Within hybrid DFT (HSE06), monoclinic Na<sub>2</sub>S<sub>4</sub>SbSc in No. 10 is found to have a calculated band-gap energy of 2.1 eV.

Within HSE12, orthorhombic In<sub>3</sub>Pt<sub>3</sub>Sc<sub>2</sub>Zr in No. 38 is found to have a calculated band-gap energy of 0.0 eV.

Within r²SCAN+rVV10, MgS in F-43m is found to have a calculated band-gap energy of 4.1 eV.

monoclinic C<sub>3</sub>H<sub>4</sub>N<sub>4</sub>Na<sub>2</sub>O<sub>7</sub> in No. 15 was studied in hybrid DFT (HSE06), where its calculated band-gap energy equals 2.8 eV.

Within HISS, orthorhombic B<sub>2</sub>Fe<sub>3</sub>Pd in No. 42 is found to have a calculated band-gap energy of 0.0 eV.

Within DFT (LDA), BaAg2GeSe2Te2 in Fmm2 is found to have a calculated band-gap energy of 0.0 eV.

rhombohedral ordered Mg<sub>0.5</sub>Zn<sub>1.5</sub>SiS<sub>4</sub> in No. 166 was studied in hybrid DFT (HSE06), where its calculated band-gap energy equals 1.7 eV.

PtO2(NO2)(NO3) in P42/m (no spin) was studied in r²SCAN+rVV10, where its calculated band-gap energy equals 0.8 eV.